Computed values

DFT (PBEsol) gives Ir₂As₅O₁₂ (#12) a volume of the unit cell (Z = 2) of 458.1 Å³.